Calculations on brannerite-type V$_2$MgO$_6$ with r2SCAN yield a density-of-states mass of conduction electrons of 11 mₑ, a 300 K effective density of conduction-band states N$_C$ of 9.3e+20 cm^-3, an energy offset of the second conduction band from the first of 0.00 eV, a m$_h$ of 2.1 mₑ, a hole DOS effective mass of 6.9 mₑ and a valence band effective density of states N$_v$ at 300 K of 4.5e+20 cm^-3.
Calculations on Ga$_2$Si$_2$O$_7$ (space group C2/m) with r2SCAN yield a density-of-states mass of conduction electrons of 0.40 mₑ, a 300 K effective density of conduction-band states N$_C$ of 6.4e+18 cm^-3, an energy offset of the second conduction band from the first of 2.92 eV, a m$_h$ of 3.5 mₑ, a hole DOS effective mass of 5.8 mₑ and a valence band effective density of states N$_v$ at 300 K of 3.5e+20 cm^-3.
With r2SCAN, we obtain for Cs2HgF4 (space group I4/mmm) a density-of-states mass of conduction electrons of 0.63 mₑ, a 300 K effective density of conduction-band states N$_C$ of 1.3e+19 cm^-3, an energy offset of the second conduction band from the first of 3.68 eV, a m$_h$ of 1.1 mₑ, a hole DOS effective mass of 2.7 mₑ and a valence band effective density of states N$_v$ at 300 K of 1.1e+20 cm^-3.
With r2SCAN, we obtain for GeNb$_2$O$_6$ (space group Cc) a density-of-states mass of conduction electrons of 6.7 mₑ, a 300 K effective density of conduction-band states N$_C$ of 4.4e+20 cm^-3, an energy offset of the second conduction band from the first of 0.18 eV, a m$_h$ of 2.0 mₑ, a hole DOS effective mass of 3.3 mₑ and a valence band effective density of states N$_v$ at 300 K of 1.5e+20 cm^-3.
Calculations on RhLiK$_2$Br$_6$ (space group P$\bar{3}$m1) with r2SCAN+rVV10 yield a density-of-states mass of conduction electrons of 3.1 mₑ, a 300 K effective density of conduction-band states N$_C$ of 1.4e+20 cm^-3, an energy offset of the second conduction band from the first of 0.47 eV, a m$_h$ of 3.5 mₑ, a hole DOS effective mass of 6.7 mₑ and a valence band effective density of states N$_v$ at 300 K of 4.3e+20 cm^-3.
With r2SCAN+rVV10, we obtain for NpBa$_2$Se$_2$S$_2$ (space group I4/mmm) a density-of-states mass of conduction electrons of 3.4 mₑ, a 300 K effective density of conduction-band states N$_C$ of 1.6e+20 cm^-3, an energy of the next same-spin conduction band above the lowest conduction band of 0.06 eV, a m$_h$ of 2.7 mₑ, a hole DOS effective mass of 2.7 mₑ and a valence band effective density of states N$_v$ at 300 K of 1.1e+20 cm^-3.
Calculations on NiNb2O6 (space group Pbcn) with r2SCAN+U yield a density-of-states mass of conduction electrons of 2.3 mₑ, a 300 K effective density of conduction-band states N$_C$ of 8.7e+19 cm^-3, an energy of the next same-spin conduction band above the lowest conduction band of 0.00 eV, an energy separation to the opposite-spin conduction band minimum of 0.37 eV, a m$_h$ of 3.6 mₑ and a hole DOS effective mass of 6.4 mₑ.
With r2SCAN, we obtain for ScAgCaF$_6$ (space group P4$_2$nm) a density-of-states mass of conduction electrons of 0.68 mₑ, a 300 K effective density of conduction-band states N$_C$ of 1.4e+19 cm^-3, an energy offset of the second conduction band from the first of 0.76 eV, a m$_h$ of 7.1 mₑ, a hole DOS effective mass of 22 mₑ and a valence band effective density of states N$_v$ at 300 K of 2.6e+21 cm^-3.
Calculations on Cs2VI4Br2 (space group P-1) with r2SCAN+U+rVV10 yield a density-of-states mass of conduction electrons of 2.1 mₑ, a 300 K effective density of conduction-band states N$_C$ of 7.8e+19 cm^-3, an energy of the next same-spin conduction band above the lowest conduction band of 0.09 eV, an energy separation to the opposite-spin conduction band minimum of 1.14 eV, a m$_h$ of 1.3 mₑ and a hole DOS effective mass of 2.3 mₑ.
Calculations on CoRhF6 (space group C2) with r2SCAN+U yield a density-of-states mass of conduction electrons of 2.1 mₑ, a 300 K effective density of conduction-band states N$_C$ of 7.7e+19 cm^-3, an energy of the next same-spin conduction band above the lowest conduction band of 2.26 eV, an energy separation to the opposite-spin conduction band minimum of 2.10 eV, a m$_h$ of 7.2 mₑ and a hole DOS effective mass of 8.8 mₑ.
With r2SCAN, we obtain for Hf2NiRuSb2 (space group I-42d) a density-of-states mass of conduction electrons of 1.1 mₑ, a 300 K effective density of conduction-band states N$_C$ of 3.1e+19 cm^-3, an energy offset of the second conduction band from the first of 0.00 eV, a m$_h$ of 0.67 mₑ, a hole DOS effective mass of 0.62 mₑ and a valence band effective density of states N$_v$ at 300 K of 1.2e+19 cm^-3.
With r2SCAN, we obtain for OsCa$_3$LiO$_6$ (space group R$\bar{3}$c) a density-of-states mass of conduction electrons of 5.6 mₑ, a 300 K effective density of conduction-band states N$_C$ of 3.4e+20 cm^-3, an energy of the next same-spin conduction band above the lowest conduction band of 0.01 eV, a m$_h$ of 7.4 mₑ, a hole DOS effective mass of 16 mₑ and a valence band effective density of states N$_v$ at 300 K of 1.6e+21 cm^-3.
Calculations on TiCe$_2$Li$_3$Se$_6$ (space group C2/m) with r2SCAN yield a density-of-states mass of conduction electrons of 3.9 mₑ, a 300 K effective density of conduction-band states N$_C$ of 1.9e+20 cm^-3, an energy of the next same-spin conduction band above the lowest conduction band of 0.13 eV, a hole DOS effective mass of 20 mₑ, a valence band effective density of states N$_v$ at 300 K of 2.3e+21 cm^-3 and an energy separation to the next valence band of the same spin of 0.00 eV.
With r2SCAN+rVV10, we obtain for PuTl$_3$Rb$_3$Br$_8$ (space group R$\bar{3}$m) a density-of-states mass of conduction electrons of 0.44 mₑ, a 300 K effective density of conduction-band states N$_C$ of 7.3e+18 cm^-3, an energy of the next same-spin conduction band above the lowest conduction band of 0.29 eV, an energy separation to the opposite-spin conduction band minimum of 0.05 eV, a hole DOS effective mass of 19 mₑ and a valence band effective density of states N$_v$ at 300 K of 2e+21 cm^-3.
With r2SCAN+rVV10, we obtain for AuS$_2$Br$_2$ (space group P$\bar{1}$) a density-of-states mass of conduction electrons of 2.6 mₑ, a 300 K effective density of conduction-band states N$_C$ of 1e+20 cm^-3, an energy offset of the second conduction band from the first of 0.16 eV, a m$_h$ of 0.75 mₑ, a hole DOS effective mass of 1.2 mₑ and a valence band effective density of states N$_v$ at 300 K of 3.5e+19 cm^-3.
Calculations on α-Sn$_2$P$_2$O$_7$ (space group P2$_1$/c) with r2SCAN yield a density-of-states mass of conduction electrons of 1.4 mₑ, a 300 K effective density of conduction-band states N$_C$ of 3.9e+19 cm^-3, an energy offset of the second conduction band from the first of 0.00 eV, a m$_h$ of 1.7 mₑ, a hole DOS effective mass of 2.7 mₑ and a valence band effective density of states N$_v$ at 300 K of 1.1e+20 cm^-3.
With r2SCAN+rVV10, we obtain for Bi$_2$CaSrLi$_2$ (space group P$\bar{3}$m1) a density-of-states mass of conduction electrons of 1.2 mₑ, a 300 K effective density of conduction-band states N$_C$ of 3.2e+19 cm^-3, an energy offset of the second conduction band from the first of 1.01 eV, a m$_h$ of 0.18 mₑ, a hole DOS effective mass of 0.27 mₑ and a valence band effective density of states N$_v$ at 300 K of 3.5e+18 cm^-3.
With r2SCAN+rVV10, we obtain for RbMnPuS3 (space group Cmcm) a density-of-states mass of conduction electrons of 1.8 mₑ, a 300 K effective density of conduction-band states N$_C$ of 6.1e+19 cm^-3, an energy of the next same-spin conduction band above the lowest conduction band of 0.05 eV, an energy separation to the opposite-spin conduction band minimum of 1.50 eV, a m$_h$ of 1.1 mₑ and a hole DOS effective mass of 1.5 mₑ.
With r2SCAN, we obtain for FeCuIO$_6$ (space group Pc) a density-of-states mass of conduction electrons of 13 mₑ, a 300 K effective density of conduction-band states N$_C$ of 1.1e+21 cm^-3, an energy of the next same-spin conduction band above the lowest conduction band of 0.00 eV, a m$_h$ of 8.4 mₑ, a hole DOS effective mass of 8.0 mₑ and a valence band effective density of states N$_v$ at 300 K of 5.6e+20 cm^-3.
Calculations on Co$_3$CaSi$_4$O$_{12}$ (space group P1) with r2SCAN+U yield a density-of-states mass of conduction electrons of 14 mₑ, a 300 K effective density of conduction-band states N$_C$ of 1.3e+21 cm^-3, an energy of the next same-spin conduction band above the lowest conduction band of 0.53 eV, a hole DOS effective mass of 19 mₑ, a valence band effective density of states N$_v$ at 300 K of 2.1e+21 cm^-3 and an energy separation to the next valence band of the same spin of 0.08 eV.
Calculations on jarosite (KFe$_3$S$_2$O$_{14}$H$_6$) with r2SCAN+U yield a density-of-states mass of conduction electrons of 8.3 mₑ, a 300 K effective density of conduction-band states N$_C$ of 6e+20 cm^-3, an energy of the next same-spin conduction band above the lowest conduction band of 0.00 eV, an energy separation to the opposite-spin conduction band minimum of 0.20 eV, a m$_h$ of 1.7 mₑ and a hole DOS effective mass of 1.7 mₑ.
With r2SCAN+U, we obtain for LaMnO4 (space group I41/amd) a density-of-states mass of conduction electrons of 8.6 mₑ, a 300 K effective density of conduction-band states N$_C$ of 6.4e+20 cm^-3, an energy of the next same-spin conduction band above the lowest conduction band of 0.36 eV, a m$_h$ of 2.4 mₑ, a hole DOS effective mass of 5.4 mₑ and a valence band effective density of states N$_v$ at 300 K of 3.2e+20 cm^-3.
Calculations on VTiGaO$_6$ (space group P4$_2$nm) with r2SCAN yield a density-of-states mass of conduction electrons of 2.5 mₑ, a 300 K effective density of conduction-band states N$_C$ of 1e+20 cm^-3, an energy offset of the second conduction band from the first of 0.08 eV, a m$_h$ of 2.0 mₑ, a hole DOS effective mass of 2.0 mₑ and a valence band effective density of states N$_v$ at 300 K of 7.2e+19 cm^-3.
Calculations on C$_{10}$H$_{12}$MoO$_2$S$_4$ (space group P$\bar{1}$) with r2SCAN+rVV10 yield a density-of-states mass of conduction electrons of 6.7 mₑ, a 300 K effective density of conduction-band states N$_C$ of 4.4e+20 cm^-3, an energy offset of the second conduction band from the first of 0.00 eV, a m$_h$ of 2.3 mₑ, a hole DOS effective mass of 3.1 mₑ and a valence band effective density of states N$_v$ at 300 K of 1.4e+20 cm^-3.